Calculated properties

Formula	Space group	Functional	Result
Co5Mn3O16	Cm	r²SCAN+U	elastic constant (C44) 77.5 GPa; elastic constant (C55) 83.8 GPa; elastic constant (C66) 98.2 GPa; elastic constant (C15) 2.8 GPa; elastic constant (C25) -1.8 GPa; elastic constant (C35) 6.1 GPa
Rb2InSb2	C2/m	r²SCAN+rVV10	field gradient Vzz (In) 2.68 ×10²¹ V/m²; field gradient's asymmetry (In) 0.85; quadrupole coupling size (In) 49.9 MHz; highest NQR line (In) 7.81 MHz